Calculated properties

We ran r2SCAN+rVV10 with HSE06 band edges on Pnma MoO3(100) on Immm Na2PtO2(001) and found that its valence band discontinuity ΔE_v (positive if higher in MoO3) is -2.16 eV and its conduction band discontinuity ΔE_c (positive if higher in MoO3) is -2.14 eV.
When a film of cubic Li2Se(110) on orthorhombic Zn2SnO4(010) [spinel (110)] is calculated with r2SCAN+rVV10 with HSE06 band edges, the valence band discontinuity ΔE_v (positive if higher in Li2Se) is 1.54 eV and the conduction band discontinuity ΔE_c (positive if higher in Li2Se) is 2.40 eV.
Experimentally, the interface of Si with Ga2O3 (amorphous) has a valence band offset of 3.5 eV (Si's edge is the higher, amorphous Ga2O3, by PLD, XPS Kraut method) and a conduction band offset of 0.2 eV (Ga2O3's edge is the higher, amorphous Ga2O3, by PLD, XPS Kraut method). We ran r2SCAN+rVV10 with HSE06 band edges on a film of monoclinic Ga2O3(100) on cubic Si(100) (remark: this method missed its lab check) and found that its valence band discontinuity ΔE_v (positive if higher in Ga2O3) is -3.15 eV and its conduction band discontinuity ΔE_c (positive if higher in Ga2O3) is -0.10 eV.
When a film of chalcopyrite MgGeAs2(001) on cubic CuI(100) is calculated with r2SCAN+rVV10 with HSE06 band edges (remark: not checked against measurements), the valence band discontinuity ΔE_v (positive if higher in MgGeAs2) is -0.40 eV and the conduction band discontinuity ΔE_c (positive if higher in MgGeAs2) is -1.45 eV.
We ran r2SCAN+rVV10 with HSE06 band edges on P-421m BaTe3(100) on I4/mmm Th2N2Te(103) and found that its valence band discontinuity ΔE_v (positive if higher in BaTe3) is -0.56 eV and its conduction band discontinuity ΔE_c (positive if higher in BaTe3) is -1.22 eV.
When a film of orthorhombic Cu3AsS4(010) on tetragonal XeF2(110) is calculated with r2SCAN+rVV10 with HSE06 band edges, the valence band discontinuity ΔE_v (positive if higher in Cu3AsS4) is 2.49 eV and the conduction band discontinuity ΔE_c (positive if higher in Cu3AsS4) is -0.420 eV.
When F-43m AlP(110) on I-42d CuAlS2(110), fit 2 is calculated with r2SCAN+rVV10 (remark: not checked against measurements), the valence band discontinuity ΔE_v (positive if higher in AlP) is -0.18 eV and the conduction band discontinuity ΔE_c (positive if higher in AlP) is -0.54 eV.
When a film of monoclinic ZnAs2(100) on trigonal Sm2O2Se(01-11) is calculated with r2SCAN+rVV10 with HSE06 band edges (remark: 4f levels left out), the valence band discontinuity ΔE_v (positive if higher in ZnAs2) is 1.29 eV and the conduction band discontinuity ΔE_c (positive if higher in ZnAs2) is -0.81 eV.
We ran r2SCAN+rVV10 with HSE06 band edges on a film of cubic Ba2MgWO6(110) on tetragonal CuGaS2(101) and found that its valence band discontinuity ΔE_v (positive if higher in Ba2MgWO6) is -3.02 eV and its conduction band discontinuity ΔE_c (positive if higher in Ba2MgWO6) is -0.912 eV.
We ran r2SCAN+rVV10 on a film of chalcopyrite AgInTe2(001) on zinc-blende AgI(100), fit 2 (remark: not checked against measurements) and found that its valence band discontinuity ΔE_v (positive if higher in AgInTe2) is 0.23 eV and its conduction band discontinuity ΔE_c (positive if higher in AgInTe2) is -0.93 eV.
We ran r2SCAN+rVV10 with HSE06 band edges on a film of cubic RbF(100) on rhombohedral La4Ti3O12(10-14) and found that its valence band discontinuity ΔE_v (positive if higher in RbF) is -3.30 eV and its conduction band discontinuity ΔE_c (positive if higher in RbF) is -0.0528 eV.
We ran r2SCAN+rVV10 with HSE06 band edges on Fm-3m CaO(100) on Pnma Ca2Si(001) and found that its valence band discontinuity ΔE_v (positive if higher in CaO) is -3.68 eV and its conduction band discontinuity ΔE_c (positive if higher in CaO) is 0.959 eV.